| Formula | Space group | Method | Drude plasma frequency [eV] | Root-mean-square Fermi velocity [×10⁵ m/s] | ρ0 × λ [×10⁻¹⁶ Ω m²] | Minimum unscreened plasma frequency [eV] | Maximum plasma frequency [eV] | ρλ product along the best axis [×10⁻¹⁶ Ω m²] |
|---|---|---|---|---|---|---|---|---|
| Ta3Nb3Pd2 | C2/m | r2SCAN meta-GGA | 4.24 | 3.68 | 11.4 | 3.96 | 4.46 | 10.2 |